formula  space group  case  method  remark  result  experiment
Al₃PAs₂  P3m1  -  DFT (LDA)  -  calculated band gap 1.27 eV  -
Ba9Ni  P1  -  DFT-PBEsol  -  density 4.05 g/cm³; states at Fermi level 0.99 per eV per atom  -
zinc-blende lithium iodide  F-43m  -  DFT-PBEsol  -  formation energy -1.38 eV per atom  LiI (Fm-3m): formation enthalpy = -270.41 kJ/mol (298.15 K)
TiInS₂  R-3m  -  r2SCAN+rVV10  -  formation energy -1.20 eV per atom  -
iridium diselenide  P4₂/mnm  -  SevenNet-0 (machine-learned potential)  -  formation energy -0.20 eV per atom  -
AgZr₂  I4/mmm  (001) plane strained biaxially by +1.5%  DFT-PBEsol  -  lowest optical phonon at the zone centre (negative if imaginary) 120.2 cm⁻¹; resistivity from phonons at 300 K (in the basal plane) 29.37 μΩ cm; resistivity from phonons at 300 K (along c) 23.64 μΩ cm; electron-phonon coupling constant λ 0.375; electrons' mean free path at 300 K 6.630 nm  -
Al₂IrRh  Fm-3m  -  the RPA on formation and cohesion (on PBEsol's orbitals)  -  formation energy by the RPA -1.04 eV per atom  -
ordered PbSe₀.₂₅S₀.₇₅  Pm-3m  -  BLYP  -  volume 29.7 Å³ per atom  -
rhodium aluminide  P6₃/mmc  -  PW91  -  density of states within about 0.2 eV of the Fermi level 0.728 states/eV per atom  -
Lu2NBr2  P-3m1  -  rev-vdW-DF2  -  density 8.36 g/cm³; energy above competing phases -5 meV/atom; states at Fermi level 0.27 per eV per atom  -
Cd₄Zr₃Sc  I4/mmm  -  DFT-r2SCAN  the magnetic order is undecided  magnetic moment 0.00 μB per atom  -
FeAs2  Pnnm  -  DFT-PBEsol  -  lowest optical phonon at the zone centre (negative if imaginary) 128.5 cm⁻¹; mean lattice thermal conductivity at 300 K 37.75 W/(m K); mean lattice thermal conductivity at 300 K with a single isotope of each element 37.97 W/(m K)  -